Computed values

PET-OMAD-S (machine-learned potential) run on trigonal ordered GaP0.5As0.5 (space group P3m1) finished: standard entropy at 298.15 K = 61.42 J/(mol K)
PBEsol run on rhombohedral cadmium germanium nitride (CdGeN2) (space group R-3m) finished: standard entropy at 298.15 K = 87.52 J/(mol K)
PBEsol run on hexagonal titanium diboride (TiB2), at 5 GPa finished: standard entropy at 298.15 K = 26.163 J/(mol K) [measured: TiB2 (hexagonal, P6/mmm) at ambient pressure: standard entropy 28.5 J/(mol K) (298 K)]
PBEsol run on rhombohedral ordered In0.5Ga0.5N (space group R3m) finished: standard entropy at 298.15 K = 39.42 J/(mol K)
PET-OMAD-S (machine-learned potential) run on rhombohedral YTlS2 (space group R-3m) finished: standard entropy at 298.15 K = 158.20 J/(mol K)
PBEsol run on Os (space group P63/mmc), at 6 GPa finished: standard entropy at 298.15 K = 31.05 J/(mol K) [measured: Os (hcp, P63/mmc) at ambient pressure: standard entropy 32.6 J/(mol K) (298 K)]
PET-OMAD-S (machine-learned potential) run on SrGaSnH (space group P3m1) finished: standard entropy at 298.15 K = 129.08 J/(mol K)
PET-OMAD-S (machine-learned potential) run on Mg2PI (space group R-3m) finished: standard entropy at 298.15 K = 139.04 J/(mol K)
PET-OMAD-S (machine-learned potential) run on A-type yttrium(III) oxide (Y2O3) finished: standard entropy at 298.15 K = 106.20 J/(mol K) [measured: Y2O3 (cubic, Ia-3): standard entropy 99 J/(mol K) (298 K)]
PBEsol run on wurtzite beryllium telluride (BeTe) (space group P6_3mc) finished: standard entropy at 298.15 K = 53.00 J/(mol K)
PBEsol run on hcp ruthenium metal (Ru) (space group P6_3/mmc) finished: standard entropy at 298.15 K = 27.45 J/(mol K) [measured: standard entropy 28.53 J/(mol K) (hcp, 298 K)]
PBEsol run on Sc2GaN3 (space group I4/mmm) finished: standard entropy at 298.15 K = 112.14 J/(mol K)
PBEsol run on rhombohedral InNaSe2 (space group R-3m) finished: standard entropy at 298.15 K = 159.40 J/(mol K)
PET-OMAD-S (machine-learned potential) run on α-beryllia (BeO), at 3 GPa finished: standard entropy at 298.15 K = 14.516 J/(mol K) [measured: BeO (P63mc) at ambient pressure: standard entropy 13.8 J/(mol K) (298 K)]
PET-OMAD-S (machine-learned potential) run on WSi (space group P-6m2) finished: standard entropy at 298.15 K = 51.86 J/(mol K)
PBEsol run on trigonal ordered GaAs0.75Sb0.25 (space group P3m1) finished: standard entropy at 298.15 K = 69.86 J/(mol K)